DFT results

crystal; symmetry; theory; result
LiAgIn2Te4 (lithium silver indium telluride); I-4; r²SCAN; unit-cell volume (16 atoms) 539.4 Å³
Ni15O16; Cmmm; r²SCAN+U; "unit cell volume 578.5 Å³; number of formula units Z 2"
Be3Zn3S4Se2; Cm; PBE; "cell volume (24 atoms) 438.3 Å³; volume per atom 18.26 Å³"
Hf-Ag compound Hf2Ag; I4/mmm; PET-OMat-S (machine-learned potential); unit cell volume (Z = 2) 124.5 Å³
Zn2ZrTi3O10 (zinc zirconium titanium oxide); Cm; rigid-ion Morse (force field); "volume of the unit cell 386.9 Å³; number of atoms in the cell 32"
Mo3VS8 (molybdenum vanadium sulfide); Imm2; LDA; "cell volume V 398.1 Å³; number of formula units Z 2"
NaCuMnSe2 (sodium copper manganese selenide); P21/m; PBE; "cell volume (10 atoms) 209.2 Å³; volume per atom 20.92 Å³"
Ru-Zn compound RuZn15; P-6m2; r²SCAN; "unit cell volume 222.4 Å³; number of atoms in the cell 16"